{"formula": "ErPdAs2", "sg": "P4/nmm, no. 129", "xc": "DFT (PBEsol)", "remark": "not the ground state", "cell volume (8 atoms) [Å³]": 148.8}